Computed values

| Compound | Space group | Functional | Result |
|---|---|---|---|
| PtCo3Sc2 | P6_3/mmc | r2SCAN | hull distance 18 meV atom⁻¹; cohesive energy 5.21 eV per atom; total density of states (TDOS) at E_F 0.49 per eV per atom; unrenormalized Sommerfeld coefficient γ_0 6.96 mJ/(mol K²); theoretical density 8.71 g cm⁻³; SOC-corrected formation energy -0.558 eV per atom |
| Fe3ScB2 | P6/mmm | r2SCAN | hull distance 158 meV atom⁻¹; cohesive energy 5.36 eV per atom; total density of states (TDOS) at E_F 0.41 per eV per atom; unrenormalized Sommerfeld coefficient γ_0 5.76 mJ/(mol K²); theoretical density 6.06 g cm⁻³ |